{"compound": "ScInW2O8", "space_group": "P-3m1", "method": "PET-MAD-S 1.6 (machine-learned potential)", "conventional cell volume [Å³]": 215.7, "number of formula units Z": 1, "volume per atom [Å³]": 17.98}
{"compound": "La2MgPdO6", "space_group": "R-3", "method": "r2SCAN meta-GGA", "conventional cell volume (hexagonal axes, Z = 3) [Å³]": 367.5}
{"compound": "ordered Hf0.5Ti1.5P", "space_group": "I4mm", "method": "DFT (PBEsol)", "cell volume (12 atoms) [Å³]": 180.0}
{"compound": "La3AuGa2", "space_group": "P4/mmm", "method": "DFT (PBEsol)", "unit cell volume (Z = 1) [Å³]": 152.9, "volume per atom [Å³]": 25.49}
{"compound": "CaCdCu4O6", "space_group": "Pmm2", "method": "r2SCAN meta-GGA", "volume of the unit cell [Å³]": 144.3, "number of atoms in the cell": 12, "volume per atom [Å³]": 12.02}
{"compound": "TaPtSi", "space_group": "P6_3mc", "method": "PET-OMat-S (machine-learned potential)", "cell volume V (Z = 2) [Å³]": 94.98}
{"compound": "CaCdO2", "space_group": "P4/mmm", "method": "DFT (PBE)", "conventional cell volume (Z = 1) [Å³]": 55.98}
{"compound": "SrMg2P2", "space_group": "P-3m1", "method": "r2SCAN meta-GGA", "cell volume [Å³]": 115.8, "number of formula units Z": 1}
{"compound": "NaCl-type HfC", "method": "DFT-LDA", "unit cell volume (8 atoms) [Å³]": 95.92}
{"compound": "Mg9Pd2Pb", "space_group": "P4/mmm", "method": "r2SCAN meta-GGA", "conventional cell volume (12 atoms) [Å³]": 246.8, "volume per atom [Å³]": 20.57}
{"compound": "CeFe3(BO3)4", "space_group": "R32", "method": "r²SCAN+U", "cell volume V (hexagonal axes) [Å³]": 615.0, "number of formula units Z": 3}
{"compound": "PtBiTe", "space_group": "Pmn21", "method": "HSE06 hybrid DFT", "conventional cell volume (6 atoms) [Å³]": 156.0}
{"compound": "RbNpTeSe", "space_group": "R3m", "method": "r²SCAN+rVV10", "unit cell volume (hexagonal axes) [Å³]": 425.5, "number of formula units Z": 3}
{"compound": "Ti2NbN3", "space_group": "I4/mmm", "method": "PET-OMat-S (machine-learned potential)", "unit-cell volume (12 atoms) [Å³]": 121.8}
{"compound": "rutile RuO2", "method": "DFT (PBE)", "unit cell volume [Å³]": 64.45, "number of formula units Z": 2}
{"compound": "CaWON2", "space_group": "P3_2", "method": "rev-vdW-DF2", "cell volume V [Å³]": 364.2, "number of formula units Z": 6, "volume per atom [Å³]": 12.14}